DFT results

| Formula | Symmetry | Functional | Result |
|---|---|---|---|
| ReMo3S4Se2Te2 | P3m1 | r2SCAN+D3(BJ) | conventional cell volume 244.2 Å³; number of formula units Z 1 |
| SiSn | P3m1 | PET-OMAD-S (machine-learned potential) | unit-cell volume 161.3 Å³; number of formula units Z 3 |
| cubic CsPbBr3 | Pm-3m | GGA-PBEsol | volume of the conventional unit cell 203.5 Å³; number of formula units Z 1; volume per atom 40.70 Å³ |
| Zn4TeSe3 | I-42m | r2SCAN+rVV10 | volume of the unit cell 380.3 Å³; number of atoms in the cell 16; volume per atom 23.77 Å³ |
| SnGe2O6 | C222 | LDA | unit cell volume (18 atoms) 312.0 Å³; volume per atom 17.34 Å³ |
| Sc2BiTe | P-6m2 | r2SCAN+rVV10 | volume of the conventional unit cell 105.6 Å³; number of atoms in the cell 4 |
| MgI2·2H2O | C2/m | rev-vdW-DF2 | volume of the conventional unit cell (Z = 2) 315.2 Å³ |
| Tl2Cd2Te3 | Cmc21 | r²SCAN | volume of the unit cell 1036 Å³; number of atoms in the cell 28 |
| RbCuI2 | I-4m2 | r²SCAN | cell volume V 278.4 Å³; number of atoms in the cell 8 |
| SrRhO3 | Imma | r²SCAN | conventional cell volume 242.6 Å³; number of atoms in the cell 20 |
| FeCoSi2 | P21 | GGA-PBEsol | volume of the unit cell 85.52 Å³; number of formula units Z 2 |
| GaInN2 | R-3m | r²SCAN | volume of the conventional unit cell (hexagonal axes) 132.4 Å³; number of formula units Z 3; volume per atom 11.04 Å³ |
| MgCd2Te3 | P3m1 | GGA-PBEsol | volume of the conventional unit cell 406.7 Å³; number of formula units Z 2 |
| corundum-type In2O3 | - | r²SCAN | unit cell volume (hexagonal axes, Z = 6) 382.5 Å³ |
| SrNd4Si3O13 | P63 | r²SCAN | unit cell volume (Z = 2) 567.4 Å³ |
| HfSi4C4Sn | Cm | GGA-PBEsol | cell volume (20 atoms) 271.9 Å³; volume per atom 13.60 Å³ |
| Tl2LiGaF6 | Fm-3m | HSE | unit cell volume (Z = 4) 572.8 Å³; volume per atom 14.32 Å³ |
| murdochite-type Ni6MnO8 | - | r²SCAN | unit-cell volume (Z = 4) 569.4 Å³ |
| C15 LaRh2 | - | revPBE | unit-cell volume 463.9 Å³; number of atoms in the cell 24; volume per atom 19.33 Å³ |
| Hf4Bi3S | Pmmn | r2SCAN+rVV10 | cell volume (16 atoms) 405.6 Å³; volume per atom 25.35 Å³ |
| WGeSi | Cm | LDA | cell volume V 336.1 Å³; number of formula units Z 8 |
| IrRh | R-3m | PET-OMAD-S (machine-learned potential) | unit-cell volume (hexagonal axes) 82.61 Å³; number of atoms in the cell 6 |
| In4Te2SeS | Cm | GGA-PBEsol | conventional cell volume 450.9 Å³; number of atoms in the cell 16 |
| SrAuAl2Si | I4mm | GGA-PBE | unit cell volume 206.2 Å³; number of atoms in the cell 10 |
| K2BaOsO6 | Pc | GGA-PBE | unit cell volume (Z = 2) 337.6 Å³ |
| Mo2SSe3 | Pmc21 | MACE-MPA-0+D3(BJ) (machine-learned potential) | volume of the unit cell 236.8 Å³; number of formula units Z 2; volume per atom 19.73 Å³ |
| Ca3Hf7C5O3N2 | P4/mmm | r²SCAN | unit cell volume 252.8 Å³; number of formula units Z 1; volume per atom 12.64 Å³ |
| Be7O4N2 | P63/mmc | r2SCAN+rVV10 | unit cell volume 178.1 Å³; number of formula units Z 2 |
| K4Sn5Si7P12 | Pm | PET-OMAD-S (machine-learned potential) | unit cell volume (28 atoms) 664.8 Å³ |
| TlAs2O6 | P-31m | r2SCAN+rVV10 | unit cell volume (9 atoms) 109.3 Å³ |
| HfZr2Al | I4/mmm | rev-vdW-DF2 | unit-cell volume 164.9 Å³; number of atoms in the cell 8 |
| Ni2Zn2Ge | P-3m1 | GGA-PBEsol | cell volume 66.60 Å³; number of atoms in the cell 5 |